{"formula": "La3Sn2Si", "sg": "Pnma", "xc": "r2SCAN", "unit cell volume (Z = 4) [Å³]": 722.2, "volume per atom [Å³]": 30.09}
{"formula": "Hg4Te3Se", "sg": "P-4m2", "xc": "r2SCAN+rVV10", "cell volume (8 atoms) [Å³]": 266.1}
{"formula": "TiSmO2N", "sg": "Pmc2_1", "xc": "r2SCAN", "volume of the unit cell [Å³]": 471.6, "number of atoms in the cell": 40, "volume per atom [Å³]": 11.79}
{"formula": "GaFeCrTi", "sg": "F-43m", "xc": "r2SCAN", "unit cell volume [Å³]": 211.0, "number of formula units Z": 4}